First-principles data

ScBeAs in P63/mmc
functional: r2SCAN meta-GGA
unit cell volume: 90.42 Å³
number of atoms in the cell: 6
volume per atom: 15.07 Å³

tetragonal Tl4CdTe3 in No. 140
functional: r2SCAN+rVV10
unit cell volume: 974.7 Å³
number of formula units Z: 4

Lu2SbSe3I3 in Cm
functional: rev-vdW-DF2
unit cell volume: 607.5 Å³
number of formula units Z: 2

tetragonal PtPd6Au in No. 123
functional: DFT (PBEsol)
unit cell volume (8 atoms): 119.3 Å³
volume per atom: 14.91 Å³

orthorhombic Ti4N4Cl3Br in No. 42
functional: r2SCAN+D3(BJ)
unit cell volume: 817.0 Å³
number of formula units Z: 4
volume per atom: 17.02 Å³

hexagonal TaSn2 in No. 180
functional: MACE-MPA-0 (machine-learned potential)
unit cell volume (Z = 3): 186.3 Å³

orthorhombic TaWMo2C4 in No. 25
functional: LAK
unit cell volume (Z = 1): 86.93 Å³

hexagonal SnGe in No. 186
functional: DFT (PBE)
unit cell volume: 119.4 Å³
number of formula units Z: 2
volume per atom: 29.84 Å³

NiIrPt in P4/nmm
functional: r2SCAN meta-GGA
unit cell volume (Z = 2): 80.70 Å³

trigonal TiNbMo in No. 156
functional: r2SCAN meta-GGA
unit cell volume: 50.07 Å³
number of atoms in the cell: 3
volume per atom: 16.69 Å³

cubic NiMg in No. 221
functional: PET-MAD-S 1.6 (machine-learned potential)
unit cell volume (Z = 1): 27.24 Å³
volume per atom: 13.62 Å³

tetragonal YSc2GaC in No. 123
functional: HSE06 hybrid DFT
unit cell volume: 97.45 Å³
number of formula units Z: 1

La3CdO in Pm-3m
functional: r2SCAN meta-GGA
unit cell volume (5 atoms): 131.2 Å³
volume per atom: 26.23 Å³

Ba2Bi3 in C2/m
functional: PET-MAD-S 1.6 (machine-learned potential)
unit cell volume (Z = 2): 392.1 Å³

U2Cr3Si in P63/mmc
functional: r2SCAN meta-GGA
unit cell volume: 179.9 Å³
number of atoms in the cell: 12

orthorhombic Mg2Ga in No. 62
functional: r2SCAN meta-GGA
unit cell volume (12 atoms): 237.5 Å³

monoclinic PtPd2NiGe4 in No. 6
functional: DFT (PBEsol)
unit cell volume: 122.3 Å³
number of formula units Z: 1
volume per atom: 15.29 Å³

monoclinic Ba3AlSn3 in No. 12
functional: r2SCAN meta-GGA
unit cell volume: 1008 Å³
number of atoms in the cell: 28
volume per atom: 36.00 Å³

ZrAuAl in Amm2
functional: mBEEF
unit cell volume (6 atoms): 108.8 Å³
volume per atom: 18.14 Å³

Ni2GaAlSi in P3m1
functional: r2SCAN meta-GGA
unit cell volume: 64.65 Å³
number of atoms in the cell: 5

La8Ni4Al4I3 in P-6m2
functional: DFT (PBE)
unit cell volume (19 atoms): 586.1 Å³

ahlfeldite (NiSeO3·2H2O)
functional: r2SCAN+U
unit cell volume (44 atoms): 417.1 Å³
volume per atom: 9.480 Å³

hexagonal Ta2VN3 in No. 174
functional: DFT (PBEsol)
unit cell volume: 62.84 Å³
number of formula units Z: 1

tetragonal niobium monoarsenide in No. 109
functional: r2SCAN+D3(BJ)-ATM+SOC
unit cell volume (8 atoms): 139.3 Å³